r2SCAN+U+rVV10 predicts that NiRbAsCl6 [#149] has a formation energy relative to the convex hull of 75 meV atom⁻¹ and a density of 2.82 g/cm³. r2SCAN+rVV10 predicts that C14H18N2OS [P-1] has a formation energy relative to the convex hull of 126 meV atom⁻¹, a cohesive energy per atom of 4.75 eV/atom and a density of 1.37 g/cm³. DFT (r2SCAN) predicts that PdNaRbF6 [#149] has a formation energy relative to the convex hull of 24 meV atom⁻¹, a cohesive energy per atom of 3.52 eV/atom and a density of 3.35 g/cm³. DFT (r2SCAN) predicts that CaPdF6 [R-3] has a formation energy relative to the convex hull of 0.0 meV atom⁻¹, a cohesive energy per atom of 3.96 eV/atom and a density of 3.80 g/cm³. Experimentally, it has a density of 3.81 g/cm³ (LiSbF6 type, X-ray). DFT (r2SCAN) predicts that Rb2ClF6 [#139] has a formation energy relative to the convex hull of 32 meV atom⁻¹, a cohesive energy per atom of 2.59 eV/atom and a density of 3.37 g/cm³. r2SCAN+U predicts that MoNiLi4O6 [#5] has a formation energy relative to the convex hull of 37 meV atom⁻¹ and a density of 4.34 g/cm³. r2SCAN+rVV10 gives Au2BaSiSe3S [#1] a formation energy relative to the convex hull of 46 meV atom⁻¹, a cohesive energy per atom of 4.11 eV/atom, a density of 6.55 g/cm³ and a ΔEf with SOC of -0.861 eV/atom. r2SCAN+rVV10 gives Na3LaSm2Se6 [C2/m] (remark: 4f levels left out) a formation energy relative to the convex hull of 2 meV atom⁻¹ and a density of 5.08 g/cm³. r2SCAN+rVV10 predicts that TlK3Cs2Cl6 [#12] has a formation energy relative to the convex hull of 32 meV atom⁻¹, a cohesive energy per atom of 3.31 eV/atom, a density of 3.25 g/cm³ and a ΔEf with SOC of -2.080 eV/atom. r2SCAN+rVV10 gives C19H16O2 [#2] a formation energy relative to the convex hull of 193 meV atom⁻¹, a cohesive energy per atom of 5.21 eV/atom and a density of 1.35 g/cm³. DFT (r2SCAN) predicts that Y2BiIrO8 [Cmmm] has a formation energy relative to the convex hull of 39 meV atom⁻¹, a cohesive energy per atom of 5.49 eV/atom, a density of 7.15 g/cm³ and a ΔEf with SOC of -2.095 eV/atom. r2SCAN+U+rVV10 gives TiIn2F6 [#12] a formation energy relative to the convex hull of 29 meV atom⁻¹ and a density of 4.28 g/cm³. r2SCAN+rVV10 predicts that CdTbRbBr6 [#163] (remark: 4f levels left out) has a formation energy relative to the convex hull of 36 meV atom⁻¹ and a density of 4.25 g/cm³. r2SCAN+rVV10 predicts that C9H14O6 [#4] has a formation energy relative to the convex hull of 189 meV atom⁻¹, a cohesive energy per atom of 4.61 eV/atom and a density of 1.62 g/cm³. r2SCAN+rVV10 gives K2NiTe2 [Immm] a formation energy relative to the convex hull of 36 meV atom⁻¹, a cohesive energy per atom of 3.14 eV/atom, a density of 4.27 g/cm³ and a ΔEf with SOC of -0.777 eV/atom. r2SCAN+U predicts that Co2K5O6 [#15] has a formation energy relative to the convex hull of 2 meV atom⁻¹ and a density of 2.85 g/cm³. r2SCAN+rVV10 gives C7H12N2O2 [P-1] a formation energy relative to the convex hull of 120 meV atom⁻¹, a cohesive energy per atom of 4.55 eV/atom and a density of 1.42 g/cm³. r2SCAN+U predicts that Cu2Ag3F7 [#139] has a formation energy relative to the convex hull of 51 meV atom⁻¹ and a density of 6.13 g/cm³. DFT (r2SCAN) predicts that SrBiF5 [C2/c] has a formation energy relative to the convex hull of 21 meV atom⁻¹, a cohesive energy per atom of 4.51 eV/atom, a density of 6.44 g/cm³ and a ΔEf with SOC of -3.215 eV/atom. DFT (r2SCAN) predicts that NpBa2TlF8 [#119] has a formation energy relative to the convex hull of 28 meV atom⁻¹, a cohesive energy per atom of 5.25 eV/atom, a density of 6.35 g/cm³ and a ΔEf with SOC of -3.745 eV/atom. DFT (r2SCAN) predicts that AlIrFeTi [#216] has a formation energy relative to the convex hull of 0.0 meV atom⁻¹, a cohesive energy per atom of 5.81 eV/atom, a density of 10.2 g/cm³ and a ΔEf with SOC of -0.784 eV/atom.